Computed values

Crystal	Symmetry	Theory	Remark	Result
AlNi6Si	Fm-3m	DFT (r2SCAN)	-	cell volume (32 atoms) 341.1 Å³
MoIn3Al8Sb12	P1	r2SCAN+rVV10	-	cell volume (Z = 1) 732.7 Å³
LiNbO3-type TiZnO3	R3c	r2SCANh	-	cell volume (hexagonal axes) 305.1 Å³; number of formula units Z 6
inverse Heusler Mn2RuSi	F-43m	DFT-PBEsol	doubtful	cell volume (Z = 4) 188.2 Å³
Ga2SbAs3	Cmc21	r2SCAN+rVV10	-	cell volume 606.2 Å³; number of formula units Z 4
Bi2Se3	Pnma	SevenNet-0 (machine-learned potential)	-	cell volume (20 atoms) 607.4 Å³; volume per atom 30.37 Å³
Mg4N2HF	Imma	PET-MAD-S 1.6 (machine-learned potential)	-	cell volume 351.4 Å³; number of atoms in the cell 32
CsTlThBr6	P-31c	r2SCAN+rVV10	-	cell volume (Z = 2) 742.0 Å³; volume per atom 41.22 Å³
MoLa6O12	R-3	DFT (r2SCAN)	-	cell volume (hexagonal axes, 57 atoms) 912.0 Å³
CsInBr3	R-3	DFT (r2SCAN)	-	cell volume (hexagonal axes, 30 atoms) 1147 Å³
SnZnO3	I4/mcm	DFT-PBEsol	-	cell volume (Z = 4) 235.3 Å³
Rb2CsTe2	Cmcm	r2SCAN+rVV10	-	cell volume 964.8 Å³; number of atoms in the cell 20
W3HfS4O4	Cmmm	DFT-PBE	-	cell volume (Z = 2) 365.5 Å³
PdPtMg2	Fm-3m	DFT-PBE	-	cell volume 255.9 Å³; number of formula units Z 4
AgZr3O	Pm-3m	DFT (r2SCAN)	-	cell volume (5 atoms) 88.00 Å³
TiGa2O2	P-3m1	DFT (r2SCAN)	-	cell volume 82.95 Å³; number of formula units Z 1
Ba2As	Fm-3m	r2SCAN-L	-	cell volume 479.0 Å³; number of atoms in the cell 12
LiNi2AgSc4	R-3m	HISS	-	cell volume (hexagonal axes) 422.3 Å³; number of atoms in the cell 24
Pb2SnHf3O9	P-3m1	DFT-PBEsol	-	cell volume (15 atoms) 209.8 Å³; volume per atom 13.98 Å³
NbP	I41md	DFT-PBEsol	-	cell volume (8 atoms) 124.3 Å³
GaInCuAuTeSe3	P1	hybrid DFT (HSE06)	-	cell volume (8 atoms) 209.6 Å³
TlKBr4	Pnna	r2SCAN+rVV10	-	cell volume (24 atoms) 839.0 Å³
VTa2TiC3	R3m	DFT (r2SCAN)	-	cell volume (hexagonal axes) 242.4 Å³; number of formula units Z 3
KBrF2	C2/m	hybrid DFT (HSE06)	-	cell volume (Z = 2) 196.2 Å³